DFT results

Calculations on ScGdO₂ [R3̄m] with PBEsol+SOC yield a largest spin moment on one atom of 6.715 μB and a largest orbital moment on one atom, in size of 0.035 μB.

With WC, we obtain for AlCuFe [P4/nmm] (UUDD spin arrangement) a largest spin moment on one atom of 1.664 μB.

With r2SCAN+rVV10, we obtain for MnN₂Se₂ [P3̄m1] ((0001) in-plane biaxial strain of +3%, no out-of-plane cell relaxation) a largest spin moment on one atom of 3.427 μB, an energy relative to the unstrained cell of 7.247 meV/atom and a mean in-plane stress, positive in tension of 2.063 GPa.

With HSEsol, we obtain for Rb4IrO4 [C2/m] a largest spin moment on one atom of 0.484 μB.

With r2SCAN+rVV10, we obtain for RhRbF₆ [R3̄m] a largest spin moment on one atom of 1.119 μB.

With DFT (r2SCAN), we obtain for Zr₂CuNaF₁₁ [P1̄] a largest spin moment on one atom of 0.813 μB.

Calculations on Cr₂BaO₄ [Imma] with DFT (r2SCAN) (remark: not the ground state) yield a largest spin moment on one atom of 2.870 μB.

Calculations on KRhF6 [R-3] (at 10 GPa) with MS0 yield a largest spin moment on one atom of 1.211 μB.

Calculations on the (101̄1) face of hexagonal gadox (film thickness 8.9 Å) with HISS yield a largest spin moment on one atom of 6.935 μB.

Calculations on Gd6UO12 [R-3] with PBEsol+SOC yield a largest spin moment on one atom of 6.732 μB and a largest orbital moment on one atom, in size of 0.016 μB.

Calculations on FeLa₂LiO₆ [R3̄] with BEEF-vdW (remark: not the ground state) yield a largest spin moment on one atom of 2.312 μB.

With Hartree-Fock, we obtain for CrTlIO₆ [C2] (120-degree spiral spin configuration) a largest spin moment on one atom of 2.182 μB.